DFT results

When Ag4Al5 (space group P-1, no. 2) is calculated with r²SCAN, the formation enthalpy is 0.00 eV atom⁻¹.

When A15 iron is calculated with MEAM (force field), the min. optical phonon freq. at Γ (imag. as negative) is 131.2 cm-1.